DFT results

When Ta3V2W (Cmmm) is calculated with optB88-vdW, the density of states within about 0.2 eV of the Fermi level is 1.342 states/eV per atom.

We ran DFT-r2SCAN on the barium lanthanum manganese sulfide BaLaMn2S5 (P4/mmm) and found that its density of states within about 0.2 eV of the Fermi level is 0.157 states/eV per atom, its spin polarisation near the Fermi level is 78.52 % and its largest spin moment on one atom is 3.941 μB.

When a (100) surface slab of palladium zirconium antimonide PdZrSb2 (roughly 8 angstroms thick, using the ordered phase's crystallographic axes, outermost antimony atoms replaced by bismuth) is calculated with rVV10 (remark: doubtful), the density of states within about 0.2 eV of the Fermi level is 0.693 states/eV per atom.

We ran WC on intermetallic LaTi2Al4 (I4/mmm) and found that its density of states within about 0.2 eV of the Fermi level is 1.045 states/eV per atom.

We ran DFT-PBEsol on intermetallic LaZnGa3 (I-4m2) and found that its density of states within about 0.2 eV of the Fermi level is 0.288 states/eV per atom.

When the indium nitride In2N (R-3m) (in the unit cell of Sc2N) is calculated with SCAN+rVV10, the density of states within about 0.2 eV of the Fermi level is 0.252 states/eV per atom.

When YNi3Cu2 (P6/mmm) (-0.75% biaxial strain in the (0001) plane) is calculated with vdW-DF3-opt2, the density of states within about 0.2 eV of the Fermi level is 0.667 states/eV per atom, the energy relative to the unstrained cell is 1.753 meV/atom and the mean in-plane stress, positive in tension is -2.157 GPa.

When intermetallic HfPdCoGa (F-43m) is calculated with DFT-PBEsol, the density of states within about 0.2 eV of the Fermi level is 0.737 states/eV per atom, the mean Fermi velocity is 3.473 10⁵ m/s, the spin polarisation near the Fermi level is -10.42 %, the shear modulus (Hill average) is 26.03 GPa, the Young's modulus (Hill average) is 74.46 GPa and the elastic constant C11 is 189.6 GPa.

When Sc4PSe3 (Pm-3m) (biaxially strained by +2% in the (111) plane) is calculated with DFT (LDA) (remark: doubtful), the density of states within about 0.2 eV of the Fermi level is 0.467 states/eV per atom.

We ran DFT-HSE06 on a (001) surface slab of intermetallic CoPt (thickness ≈ 7 Å) and found that its density of states within about 0.2 eV of the Fermi level is 0.334 states/eV per atom, its spin polarisation near the Fermi level is -24.07 % and its largest spin moment on one atom is 2.259 μB.

When the strontium niobium antimonide SrNbSb2 (R-3m) is calculated with DFT-PBEsol, the density of states within about 0.2 eV of the Fermi level is 0.654 states/eV per atom and the mean Fermi velocity is 3.311 10⁵ m/s.

When the strontium zinc indium germanide SrZnInGe2 (Imm2) is calculated with rSCAN, the density of states within about 0.2 eV of the Fermi level is 0.258 states/eV per atom.